Simulation summary

Task: estimate the a learned potential, harmonic, on a structure that the potential relaxed and DFT didn't result for Cs3InGa2S6 [C2/c].
Answer: ω_upper/ω_lower of the lowest phonon gap (MLIP, 1 if none) 1.07, ZPE (MLIP) 31.2 meV per atom and vibrational entropy at 298 K from a machine-learning potential 472 J/(mol K)

Task: estimate the a learned potential, harmonic, at constant volume, on a structure that the potential relaxed and DFT didn't result for LiAlGe [F4̄3m].
Answer: MLIP harmonic CV(298 K) 65.4 J/(mol K)

Q: What does r2SCAN, quasi-harmonic to first order, at constant pressure give for Nb₄SnB₂S [P6̄m2]?
A: The constant-pressure heat capacity Cp at 300 K computed with the r2SCAN functional is 167.2 J/(mol K).

Q: What does PET-OMAD-S (machine-learned potential) give for TiNbC₂ [P4/mmm]?
A: The lowest zone-center optical phonon frequency (negative if imaginary) is 248.6 cm⁻¹, the linear CTE α_avg (300 K) is 7.277 ppm/°C, the basal-plane linear expansion coefficient α⊥ at 300 K is 7.510 ppm/°C, the linear thermal expansion coefficient parallel to the c axis at 300 K is 6.811 ppm/°C, the macroscopic Grüneisen parameter at 300 K is 1.964 and the constant-pressure heat capacity at 300 K is 72.92 J/(mol K).

Task: estimate the PBEsol result for Ba₂HfO₄ [I4/mmm].
Answer: lowest zone-center optical phonon frequency (negative if imaginary) 83.38 cm⁻¹, linear CTE α_avg (300 K) 9.567 ppm/°C, macroscopic Grüneisen parameter at 300 K 1.614, constant-pressure heat capacity at 300 K 152.39 J/(mol K) and third-law entropy at 298.15 K 203.35 J/(mol K)

Task: estimate the PET-OMAD-S (machine-learned potential) result for AgCuAl [F4̄3m].
Answer: lowest zone-center optical phonon frequency (negative if imaginary) 175.0 cm⁻¹, linear CTE α_avg (300 K) 15.22 ppm/°C, macroscopic Grüneisen parameter at 300 K 1.821, constant-pressure heat capacity at 300 K 72.33 J/(mol K) and third-law entropy at 298.15 K 108.99 J/(mol K)

Q: What does PBEsol, quasi-harmonic to first order, at constant pressure give for Ta2CAs [P63/mmc]?
A: The molar heat capacity Cp at 300 K using the PBEsol functional is 85.2 J/(mol K).

Q: What does PBEsol, harmonic give for Li2AgAuO4 [P42/mnm] (element: Li)?
A: The top-to-bottom frequency ratio of the lowest-lying gap in the PBEsol phonon spectrum (1 when there is no gap) is 1, the ZPE (PBEsol) is 70.3 meV per atom, the vibrational entropy at 298 K (PBEsol) is 147.2 J/(mol K), the vibrational heat capacity at 298 K from PBEsol harmonic phonon calculations is 148.0 J/(mol K), the normalized first moment of the Li partial phonon DOS (PBEsol) is 441 cm⁻¹ and the one-dimensional root mean square displacement of lithium atoms at 298 K (PBEsol) is 0.110 Å.

In experiments on ZnS (F-43m), the linear thermal expansion coefficient is 6.7 10⁻⁶/K (cubic), the Grüneisen parameter is -0.14 (zincblende, low-temperature limit, from thermal expansion), the heat capacity is 46.12 J/(mol K) (sphalerite) and the standard entropy is 57.7 J/(mol K) (cubic, 298 K).
Task: estimate the PET-OMAD-S (machine-learned potential) result for zinc-blende ZnS [F-43m].
Answer: linear CTE α_avg (300 K) 6.242 ppm/°C, macroscopic Grüneisen parameter at 300 K 0.731, constant-pressure heat capacity at 300 K 45.22 J/(mol K) and third-law entropy at 298.15 K 58.96 J/(mol K)

When KCl (Fm-3m) is measured, the linear thermal expansion coefficient is 36 10⁻⁶/K (293 to 333 K), the Grüneisen parameter is 1.6 (298 K, thermal expansion), the heat capacity is 50.6 J/(mol K) (NaCl structure, 298 K, zero-pressure intercept of linear fit) and the standard entropy is 82.68 J/(mol K) (298 K).
Task: estimate the PET-OMAD-S (machine-learned potential) result for B1 potassium chloride (KCl).
Answer: linear CTE α_avg (300 K) 40.21 ppm/°C, macroscopic Grüneisen parameter at 300 K 1.635, constant-pressure heat capacity at 300 K 51.50 J/(mol K) and third-law entropy at 298.15 K 84.20 J/(mol K)

Q: What does a learned potential, harmonic, at constant volume, on a structure that the potential relaxed and DFT didn't give for Tl₂AgCuS₂ [Pccm] (element: Cu)?
A: The MLIP harmonic CV(298 K) is 145.2 J/(mol K).

Task: estimate the PBEsol, quasi-harmonic to first order, at constant pressure, with the electrons' part, if any result for YbAg₂ [Imma].
Answer: molar heat capacity Cp at 300 K using the PBEsol functional 77.1 J/(mol K)